{"compound": "Sr2CuF6 (001)", "space_group": "Cmce, #64", "system": "top layer half a plane of F, then 2 F and Sr2Cu", "method": "DFT (r2SCAN)", "surface energy [J/m^2]": 0.70}
{"compound": "ScCl3", "system": "sheet", "method": "DFT (r2SCAN)", "ionization potential [eV]": 8.57}
{"compound": "La3CuO2S3", "space_group": "Pnma", "system": "O vacancy, site 4c at 0.43 0.25 0.49, in the growth that favours it most", "method": "r2SCAN with HSE06 band edges", "formation energy at the VBM for charge state +2 [eV]": -0.15}
{"compound": "Pd9SnPb2", "space_group": "P-3m1, #164", "method": "DFT (PBEsol)", "E_form [eV per atom]": -0.38}